Computed values

Y2Hf2Ir3 (R-3m), (10-11) surface, 7.8 Å film / PBEsol / surface formation energy: 1.96 J/m²
monoclinic MoO(PO₄) (Cc), (010)-oriented surface, outermost layer 2 O (out of MoO₂), subsurface Mo (out of MoO₂) and O / r²SCAN+U / surface formation energy: 1.00 J/m²
(001) tetragonal Mg₂Cd₃Se₅ surface (I4̄m2) / r2SCAN / surface formation energy: 0.50 J/m²
(010) monoclinic GaAl₄PAs₄ surface (Cm), t_film = 6.0 Å / HSE06 / surface formation energy: 0.88 J/m²
(111) cubic CrCo₃ surface (Pm3̄m), t_film = 4.0 Å / PET-OMat-S (machine-learned potential) / surface formation energy: 2.39 J/m²
(102) tetragonal Fe₄CoSiB₂ surface (I4/mcm) / r2SCAN / surface formation energy: 2.20 J/m²
(101̄1) trigonal SrCa₂P₂ surface (P3̄m1) / r2SCAN / surface formation energy: 0.57 J/m²
Gd8GaAl7O24 (P-1), (20-3) surface / r2SCAN / surface formation energy: 1.55 J/m²
(202̄1) hexagonal Ta₂CuZn₃ surface (P6₃/mmc) / r2SCAN / surface formation energy: 2.09 J/m²
(101) tetragonal MgZr₂Au₃ surface (P4/mmm), t_film = 11.9 Å / LDA (remark: doubtful: it includes the strain energy of another functional's geometry) / surface formation energy: 2.00 J/m²
(100) monoclinic Cd₂Ge₂AsP₃ surface (C2) / r2SCAN / surface formation energy: 0.76 J/m²
(112) tetragonal AgIn₃As₂S₂ surface (P4̄m2), outermost layer S (out of AsS), subsurface In, As (out of AsS) and AgIn / r²SCAN+rVV10 / surface formation energy: 0.78 J/m²
Hf3TeSe5 (P31m), (2-1-13) surface / r²SCAN+rVV10 / surface formation energy: 0.50 J/m²
(010) orthorhombic Ca₂ZrO₄ surface (Pbam), outermost layer O, subsurface Ca / r2SCAN / surface formation energy: 1.27 J/m²
(0001) rhombohedral zirconium disulfide surface (R3̄m), outermost layer S, subsurface Zr, S and S / r²SCAN+rVV10 / surface formation energy: 0.15 J/m²
(112̄0) rhombohedral RuRh₂Pd surface (R3̄m), t_film = 9.4 Å / PBEsol / surface formation energy: 2.76 J/m²
(100) orthorhombic LiSrAs surface (Pnma) / r2SCAN / surface formation energy: 0.79 J/m²
(110) tetragonal Ba₄In₂Te₂S₅ surface (P4/mbm) / r²SCAN+rVV10 / surface formation energy: 0.67 J/m²
(112̄0) hexagonal Mo₄GaGeC₂ surface (P6̄m2), t_film = 4.6 Å / r²SCAN+SOC (remark: doubtful: it includes the strain energy of another functional's geometry) / surface formation energy: 2.15 J/m²
NbW (P4/nmm), (110) surface, 11.2 Å film / HSE06 (remark: doubtful: it includes the strain energy of another functional's geometry) / surface formation energy: 3.72 J/m²
(100) orthorhombic Ti₄SiC₂ surface (Cmcm), outermost layer Ti₄SiC₂, subsurface Ti₄SiC₂ / r2SCAN / surface formation energy: 2.94 J/m²
(111) tetragonal BaPdPtTlIn surface (P4/nmm) / r2SCAN / surface formation energy: 0.75 J/m²
(021) monoclinic B₄O₅N₃H₇ surface (P2₁) / r²SCAN+rVV10 / surface formation energy: 0.21 J/m²
MgB4 (Pnma), (101) surface / r2SCAN / surface formation energy: 2.10 J/m²
Ag2ZnSiO4 (I-4), (110) surface, ending in half a plane of AgZn over O / r2SCAN / surface formation energy: 0.96 J/m²
(023) orthorhombic Sc₂TiO₅ surface (Cmcm) / r²SCAN+rVV10 / surface formation energy: 1.20 J/m²
barite (barium sulfate), (110)-oriented surface / r²SCAN+rVV10 / surface formation energy: 0.65 J/m²
(112̄0) rhombohedral lead zirconate surface (R3c) / r2SCAN / surface formation energy: 1.21 J/m²
(101) orthorhombic Th₂RhCu₂ surface (Cmcm) / PBEsol / surface formation energy: 1.38 J/m²
(112̄0) rhombohedral Tb₇MnBr₁₂ surface (R3̄) / r2SCAN / surface formation energy: 0.17 J/m²
SrPd2Al9 (I41/amd), (110) surface, ending in half a plane of SrAl over 2 Al / r2SCAN / surface formation energy: 0.98 J/m²
(110) cubic Sc₂PdAg surface (Fm3̄m), t_film = 4.7 Å / r²SCAN+rVV10+SOC / surface formation energy: 1.37 J/m²